DFT results

Ti2CuSn (#129)
functional: DFT-r2SCAN
net magnetic moment per f.u.: 0.00 μ_B

Cu4TiSe4 (#111)
functional: DFT-PBE
net magnetic moment: 0.00 μB per formula unit

InS (#166)
functional: r2SCAN+rVV10
magnetic moment: 0.00 μB/formula unit

LaTl2 (#74)
functional: DFT-r2SCAN
total magnetic moment: 0.3 μB per formula unit

MoPd3 (#221)
functional: DFT-r2SCAN
total spin moment: 0.00 μB per formula unit

ZnNi5 (#65)
functional: MS-B86bl
total magnetic moment: 2.52 μB per formula unit

Ru4ZnSi3 (P4/mmm)
functional: DFT-r2SCAN
magnetic moment: 0.00 μB/formula unit

Sr2Ti5O12 (#38)
functional: DFT-r2SCAN
net magnetic moment per f.u.: 0.00 μ_B

LiLa2AuO6 (#14)
functional: DFT-r2SCAN
magnetic moment per formula unit: 0.00 μB

LaPdGa2 (#63)
functional: DFT-r2SCAN
total spin moment: 0.00 μB/formula unit

SrMo2O4(PO4)2 (#14)
functional: DFT-r2SCAN
total spin moment: 0.00 μB/formula unit

Ba2InNbO6 (#225)
functional: r2SCAN+rVV10
total magnetic moment: 0.00 μB/formula unit

RbW3Se3 (#176)
functional: DFT-r2SCAN
total magnetic moment: 0.00 μB/formula unit

La2FeO4 (#139)
functional: DFT-PBEsol
remark: other calculations of this phase find no net moment
total magnetic moment per formula unit: 2.74 μB

Sr2ZnO2(SeO4) (#19)
functional: DFT-r2SCAN
total magnetic moment per formula unit: 0.00 μB

AgHg2AsO4 (#55)
functional: DFT-r2SCAN
total spin moment: 0.00 μB/formula unit